Calculated properties

Pd$_{4}$TiSr$_{2}$Sb$_{3}$ in P$\bar{4}$m2, No. 115 by r2SCAN meta-GGA => net magnetic moment 0.1 μB per atom
RbCrVO3F3 in P3 by r2SCAN+U (remark: the magnetic order is undecided) => net magnetic moment 0.3 μB per atom
full-Heusler AlCo$_{2}$Mn, (110) biaxial strain, ε = +0.8% by r2SCAN meta-GGA => net magnetic moment 1.0 μB per atom [expt.: unstrained AlCo2Mn (Fm-3m): saturation moment per atom = 1 μB]
Co$_{2}$Ra$_{2}$FrF$_{9}$ in R3m, No. 160 by r2SCAN+U => net magnetic moment 0.0 μB per atom
VS3O9 in Cc by r2SCAN+U => net magnetic moment 0.0 μB per atom
Hf6Co5Ru in Immm by r2SCAN meta-GGA => net magnetic moment 0.4 μB per atom
Cu$_{10}$PtCo in C2/m, No. 12 by WC => net magnetic moment 0.1 μB per atom
FeOCl in Pmmn by r2SCANh (remark: in its own antiferromagnetic order) => net magnetic moment 0.0 μB per atom
CuNi$_{4}$Hf in R3m, No. 160 by r2SCAN meta-GGA (remark: the magnetic order is undecided) => net magnetic moment 0.0 μB per atom
Ru$_{2}$CoBa$_{3}$O$_{9}$ in Cmcm, No. 63 by r2SCAN+U => net magnetic moment 0.0 μB per atom
dysprosium orthovanadate (DyVO$_{4}$) in I4$_{1}$/a, No. 88 by r2SCAN meta-GGA (remark: 4f moments left out) => net magnetic moment 0.0 μB per atom
CaYBiTe2 in P4/nmm by r2SCAN+rVV10 => net magnetic moment 0.0 μB per atom